First-principles data

monoclinic Sc8RhCu2 (space group C2/m) | r2SCAN | mean Bader basin volume V_Bader of Sc: 14.3 Å³ | mean Bader basin volume V_Bader of Rh: 41.0 Å³ | mean Bader basin volume V_Bader of Cu: 33.5 Å³
trigonal Ca4Ta2O9 (space group P-3c1) | r2SCAN | mean Bader basin volume V_Bader of Ca: 11.9 Å³ | mean Bader basin volume V_Bader of Ta: 9.4 Å³ | mean Bader basin volume V_Bader of O: 15.0 Å³
GeAsSe (space group C2/m) | r²SCAN+rVV10 | mean Bader basin volume V_Bader of Ge: 17.2 Å³ | mean Bader basin volume V_Bader of As: 27.2 Å³ | mean Bader basin volume V_Bader of Se: 30.3 Å³
monoclinic Sr3In4Sn2 (space group C2/m) | r2SCAN | mean Bader basin volume V_Bader of Sr: 21.4 Å³ | mean Bader basin volume V_Bader of In: 32.9 Å³ | mean Bader basin volume V_Bader of Sn: 42.2 Å³
orthorhombic CaPt2Si4 (space group Pnma) | r2SCAN | mean Bader basin volume V_Bader of Ca: 11.9 Å³ | mean Bader basin volume V_Bader of Pt: 22.8 Å³ | mean Bader basin volume V_Bader of Si: 13.8 Å³
monoclinic Ca4Rh3C5 (space group C2/m) | r2SCAN | mean Bader basin volume V_Bader of Ca: 13.8 Å³ | mean Bader basin volume V_Bader of Rh: 24.3 Å³ | mean Bader basin volume V_Bader of C: 15.0 Å³
monoclinic Zn2InO2(PO4) (space group C2/c) | r2SCAN | mean Bader basin volume V_Bader of Zn: 10.5 Å³ | mean Bader basin volume V_Bader of In: 11.7 Å³ | mean Bader basin volume V_Bader of P: 2.7 Å³ | mean Bader basin volume V_Bader of O: 13.4 Å³
orthorhombic AgCrSnS4 (space group Imma) | r2SCAN | mean Bader basin volume V_Bader of Ag: 21.7 Å³ | mean Bader basin volume V_Bader of Cr: 10.0 Å³ | mean Bader basin volume V_Bader of Sn: 14.9 Å³ | mean Bader basin volume V_Bader of S: 24.3 Å³
NbCrCo (space group Amm2) | r2SCAN | mean Bader basin volume V_Bader of Nb: 14.6 Å³ | mean Bader basin volume V_Bader of Cr: 12.2 Å³ | mean Bader basin volume V_Bader of Co: 13.3 Å³
tetragonal EuNi2Si2N (space group I4/mmm) | r2SCAN | mean Bader basin volume V_Bader of Eu: 17.6 Å³ | mean Bader basin volume V_Bader of Ni: 14.4 Å³ | mean Bader basin volume V_Bader of Si: 11.6 Å³ | mean Bader basin volume V_Bader of N: 14.7 Å³
PbPo (space group Fm-3m) | r²SCAN+rVV10 | mean Bader basin volume V_Bader of Pb: 29.4 Å³ | mean Bader basin volume V_Bader of Po: 43.0 Å³
trigonal C7H3N2NaO6 (space group P3_121) | r²SCAN+rVV10 | mean Bader basin volume V_Bader of Na: 8.2 Å³ | mean Bader basin volume V_Bader of C: 9.5 Å³ | mean Bader basin volume V_Bader of O: 16.5 Å³ | mean Bader basin volume V_Bader of N: 7.2 Å³ | mean Bader basin volume V_Bader of H: 4.9 Å³
monoclinic Ba3As4O (space group P2_1/c) | r²SCAN+rVV10 | mean Bader basin volume V_Bader of Ba: 27.5 Å³ | mean Bader basin volume V_Bader of As: 31.6 Å³ | mean Bader basin volume V_Bader of O: 17.3 Å³
rhombohedral Sc4Zn3Ge (space group R-3m) | r2SCAN | mean Bader basin volume V_Bader of Sc: 12.2 Å³ | mean Bader basin volume V_Bader of Zn: 23.2 Å³ | mean Bader basin volume V_Bader of Ge: 28.8 Å³
orthorhombic Y2CoIrAl (space group Imm2) | r2SCAN | mean Bader basin volume V_Bader of Y: 15.7 Å³ | mean Bader basin volume V_Bader of Co: 21.3 Å³ | mean Bader basin volume V_Bader of Ir: 30.8 Å³ | mean Bader basin volume V_Bader of Al: 14.4 Å³
monoclinic NiRhO4 (space group P2/m) | r²SCAN+U | mean Bader basin volume V_Bader of Ni: 7.4 Å³ | mean Bader basin volume V_Bader of Rh: 10.1 Å³ | mean Bader basin volume V_Bader of O: 10.3 Å³
ScHfNiPt (space group F-43m) | r2SCAN | mean Bader basin volume V_Bader of Sc: 10.2 Å³ | mean Bader basin volume V_Bader of Hf: 13.9 Å³ | mean Bader basin volume V_Bader of Ni: 17.8 Å³ | mean Bader basin volume V_Bader of Pt: 25.9 Å³
triclinic Re4O9Cl8 (space group P-1) | r²SCAN+rVV10 | mean Bader basin volume V_Bader of Re: 11.6 Å³ | mean Bader basin volume V_Bader of O: 16.3 Å³ | mean Bader basin volume V_Bader of Cl: 29.7 Å³
triclinic C14H13N3O4S (space group P-1) | r²SCAN+rVV10 | mean Bader basin volume V_Bader of C: 10.5 Å³ | mean Bader basin volume V_Bader of H: 6.0 Å³ | mean Bader basin volume V_Bader of O: 16.3 Å³ | mean Bader basin volume V_Bader of N: 10.8 Å³ | mean Bader basin volume V_Bader of S: 5.7 Å³
monoclinic Ag3PbF7 (space group Cm) | r2SCAN | mean Bader basin volume V_Bader of Ag: 19.0 Å³ | mean Bader basin volume V_Bader of Pb: 12.8 Å³ | mean Bader basin volume V_Bader of F: 13.3 Å³
La5PdIn4 (space group P4/mmm) | r2SCAN | mean Bader basin volume V_Bader of La: 25.4 Å³ | mean Bader basin volume V_Bader of Pd: 27.7 Å³ | mean Bader basin volume V_Bader of In: 35.2 Å³
trigonal NaTlNpF6 (space group P-31c) | r²SCAN+U | mean Bader basin volume V_Bader of Na: 8.3 Å³ | mean Bader basin volume V_Bader of Tl: 32.9 Å³ | mean Bader basin volume V_Bader of Np: 17.1 Å³ | mean Bader basin volume V_Bader of F: 18.7 Å³
tetragonal NbNi4Al5 (space group P4/mmm) | r2SCAN | mean Bader basin volume V_Bader of Nb: 18.2 Å³ | mean Bader basin volume V_Bader of Ni: 18.1 Å³ | mean Bader basin volume V_Bader of Al: 7.3 Å³
tetragonal ordered YPt2In0.5Al1.5 (space group P-4m2) | r2SCAN | mean Bader basin volume V_Bader of Y: 15.6 Å³ | mean Bader basin volume V_Bader of Pt: 29.3 Å³ | mean Bader basin volume V_Bader of In: 18.6 Å³ | mean Bader basin volume V_Bader of Al: 7.4 Å³
tetragonal LaY2Pt2 (space group P4/mbm) | r2SCAN | mean Bader basin volume V_Bader of La: 27.2 Å³ | mean Bader basin volume V_Bader of Y: 16.4 Å³ | mean Bader basin volume V_Bader of Pt: 31.6 Å³
orthorhombic iridium disulfide (space group Pnma) | r2SCAN | mean Bader basin volume V_Bader of Ir: 15.5 Å³ | mean Bader basin volume V_Bader of S: 17.5 Å³
Ba2AuIn3Ga4 (space group P-4m2) | r2SCAN | mean Bader basin volume V_Bader of Ba: 27.6 Å³ | mean Bader basin volume V_Bader of Au: 28.5 Å³ | mean Bader basin volume V_Bader of In: 26.4 Å³ | mean Bader basin volume V_Bader of Ga: 22.6 Å³
orthorhombic MgPd2In3 (space group Cmcm) | r2SCAN | mean Bader basin volume V_Bader of Mg: 6.5 Å³ | mean Bader basin volume V_Bader of Pd: 23.0 Å³ | mean Bader basin volume V_Bader of In: 24.0 Å³
tetragonal Fr2WF6 (space group I4/mmm) | r²SCAN+U | mean Bader basin volume V_Bader of Fr: 40.1 Å³ | mean Bader basin volume V_Bader of W: 11.0 Å³ | mean Bader basin volume V_Bader of F: 16.8 Å³
Na3CeSb3Se8 (space group R-3m) | r²SCAN+rVV10 | mean Bader basin volume V_Bader of Na: 9.7 Å³ | mean Bader basin volume V_Bader of Ce: 19.4 Å³ | mean Bader basin volume V_Bader of Sb: 21.9 Å³ | mean Bader basin volume V_Bader of Se: 36.4 Å³
Zr3CoNiPtAl3 (space group P-6) | r2SCAN | mean Bader basin volume V_Bader of Zr: 14.0 Å³ | mean Bader basin volume V_Bader of Co: 20.3 Å³ | mean Bader basin volume V_Bader of Ni: 24.6 Å³ | mean Bader basin volume V_Bader of Pt: 28.6 Å³ | mean Bader basin volume V_Bader of Al: 10.7 Å³
tetragonal TiNb7 (space group I4/mmm) | r2SCAN | mean Bader basin volume V_Bader of Ti: 12.1 Å³ | mean Bader basin volume V_Bader of Nb: 18.7 Å³